Computed values

Li3Zn [Fm-3m]; DFT (PBEsol); unit cell volume (Z = 4) 253.7 Å³
triclinic Ba4C2N4Br2ICl [P1, no. 1]; PET-MAD-S 1.6 (machine-learned potential); unit cell volume 380.9 Å³; number of formula units Z 1
monoclinic Y2Sc2Se3S [Pm, no. 6]; HSE06 hybrid DFT; unit cell volume 170.5 Å³; number of atoms in the cell 8
211 MAX phase Ta2AlC; optB86b-vdW; unit cell volume (8 atoms) 114.3 Å³; volume per atom 14.29 Å³